Simulation summary

* cubic SiGe(110) on tetragonal ZnCN2(110): r2SCAN+rVV10 ideal work of separation (W_sep) 0.99 J m-2, shortest film–substrate distance 1.83 Å, interface dipole potential -0.33 eV
* bilayer MgPTe3: r2SCAN+rVV10 (remark: this method failed a lab check: work of separation) work of adhesion (W_ad) 0.253 J m-2
* cubic TaN(100) on rhombohedral B(01-12): r2SCAN+rVV10 (remark: this method failed a lab check: work of separation) ideal work of separation (W_sep) 2.67 J m-2
* cubic SrZrO3(110) on cubic RbBr(110), coincidence cell 3: r2SCAN+rVV10 ideal work of separation (W_sep) 0.533 J m-2, shortest film–substrate distance 2.79 Å, interface dipole potential 1.20 eV
* tetragonal PbClF(001) on hexagonal Li3P(10-11): r2SCAN+rVV10 ideal work of separation (W_sep) 0.731 J m-2, shortest film–substrate distance 2.36 Å, interface dipole potential 1.88 eV
* orthorhombic SrBi2Ta2O9(100) on orthorhombic BaTiO3(100): r2SCAN+rVV10 ideal work of separation (W_sep) 1.59 J m-2, shortest film–substrate distance 1.87 Å, interface dipole potential 1.62 eV
* Cc BiScO3(010) on Pm-3m BaZrO3(110): r2SCAN+rVV10 ideal work of separation (W_sep) 2.68 J m-2, shortest film–substrate distance 2.01 Å
* Cu(111) on Sn-ended Zr2SnC(0001) (211 MAX structure): r2SCAN+rVV10 separation work 2.62 J m-2, work of adhesion (capped at twice the metal surface energy) 2.62 J m-2, Young's contact angle 65.5 degrees, interface distance d_int 2.29 Å
* bilayer SnPO3F: r2SCAN+rVV10 work of adhesion (W_ad) 0.314 J m-2, shear stiffness K_s 43.8 GPa/nm, interlayer distance between facing atomic planes 1.76 Å
* Pmc21 InGaN2(110) [wurtzite (10-10)] on P42/mmc PtS(101): r2SCAN+rVV10 ideal work of separation (W_sep) 1.57 J m-2, shortest film–substrate distance 1.71 Å, interface dipole potential -0.826 eV
* Pmmn Cu3Sn(100) on I-42m Cu2CdSiTe4(110): r2SCAN+rVV10 (remark: this method failed a lab check: work of separation) ideal work of separation (W_sep) 0.934 J m-2
* trigonal MgBr2(0001) on rhombohedral NaBiO3(0001): r2SCAN+rVV10 ideal work of separation (W_sep) 0.218 J m-2, shortest film–substrate distance 2.91 Å, interface dipole potential 0.319 eV
* TiO2(100) (P42/mnm) on rhombohedral LiNbO3(11-20): r2SCAN+rVV10 ideal work of separation (W_sep) 2.29 J m-2, shortest film–substrate distance 1.82 Å, interface dipole potential 0.313 eV
* V(110) on TiO2(101) (rutile structure): r2SCAN+rVV10 (remark: this method failed a lab check: a work of adhesion's change between two substrates) separation work 3.32 J m-2, work of adhesion (capped at twice the metal surface energy) 3.32 J m-2, Young's contact angle 82 degrees
* tetragonal Nb21S8(100) on cubic BaSe(100): r2SCAN+rVV10 (remark: this method failed a lab check: work of separation) ideal work of separation (W_sep) 0.992 J m-2
* hexagonal Pd2Ge(10-11) on cubic V3Si(100): r2SCAN+rVV10 ideal work of separation (W_sep) 3.67 J m-2, shortest film–substrate distance 2.39 Å, contact potential 0.82 eV